Pr3Pd6Sb5 (space group Pmmn)
functional: r2SCAN
unit cell volume (Z = 2): 617.7 Å³

rynersonite (CaTa2O6)
functional: B3LYP
unit cell volume: 459.7 Å³
number of atoms in the cell: 36
volume per atom: 12.77 Å³